Simulation summary

crystal & symmetry & method & remark & total spin moment [μB/formula unit] \\
\hline
AgMn$_3$Ni$_2$P$_3$ & Amm2, No. 38 & RPBE & another spin order may be lower & 6.68 \\
Al$_2$O$_6$TiY & R32, No. 155 & PBEsol & another spin order may be lower & 1.0 \\
gold monochloride (AuCl) & P4$_2$/ncm, No. 138 & r2SCAN & - & 0.00 \\
C$_4$Hf$_4$NNb & I4/m, No. 87 & r2SCAN & - & 0.00 \\
AlLi$_5$Si & R3m, No. 160 & PBE & - & 0.00 \\
NiMn2F6 & P2/m & r2SCAN+U & - & 8.00 \\
GeSi$_5$Ta$_3$ & C2, No. 5 & r2SCAN & - & 0.00 \\
gamma′-trinickel aluminide & Pm-3m, No. 221 & optB88-vdW & - & 0.65 \\
Cu$_3$GeO$_4$ & Pmn2$_1$, No. 31 & HSE12 & - & 1.00 \\
AlFeTi & I4mm, No. 107 & r2SCAN & - & 0.00 \\
B$_2$Li$_2$Se$_5$ & C2/c, No. 15 & r2SCAN & - & 0.00 \\
PbSeO3 & P21/m & r2SCAN & - & 0.00 \\
K2Sr(SeO4)2 & R-3m & r2SCAN+rVV10 & - & 0.00 \\
SbSeI & Pnma & r2SCAN+D4 & - & 0.00 \\
praseodymium mononitride (PrN) & P6$_3$mc, No. 186 & PBE & 4f moments left out & 0.00 \\
MoScZn$_4$ & F-43m, No. 216 & r2SCAN & - & 2.50 \\
CoCu2 & C2/m & PBEsol+SOC & another spin order may be lower & 1.58 \\
Bi$_3$Fe$_3$O$_{12}$PbTi & R3, No. 146 & PBEsol & another spin order may be lower & 11.0 \\
H$_4$MgNi$_3$ & Pm-3m, No. 221 & r2SCAN & - & 0.00 \\
TaFe & Pm-3m & r2SCAN & - & 1.00 \\
Mg$_4$RhZn & I422, No. 97 & r2SCAN & - & 0.00 \\
Hf$_2$MoSe$_6$ & C2/m, No. 12 & HSE06 & another spin order may be lower & 2.01 \\
CoMn & P4/mmm, No. 123 & PBE+rVV10L & - & 0.00 \\
F$_4$MgTl$_2$ & I4/mmm, No. 139 & r2SCAN+rVV10 & - & 0.00 \\
Sm5NiBi2 & Pbam & r2SCAN & 4f moments left out; the magnetic order is undecided & 0.00 \\
CdAu2SiSe2S2 & C2 & r2SCAN+rVV10 & - & 0.00 \\
AlMnPt$_2$ & P4/mmm, No. 123 & r2SCAN & not the ground state & 4.51 \\
Fe$_2$Ga$_3$Mn & C2/m, No. 12 & r2SCAN & - & 0.00 \\
Li2Ni2TeO6 & C2/m & r2SCAN & - & 0.00 \\
N$_6$Nb$_3$Ti & P2$_1$/m, No. 11 & r2SCAN & - & 0.00 \\
strontium indium sulfide (SrIn$_2$S$_4$) & Fddd, No. 70 & r2SCAN+rVV10 & - & 0.00 \\
CaCoNi$_3$O$_8$ & R-3m, No. 166 & PBEsol & another spin order may be lower & 0.87 \\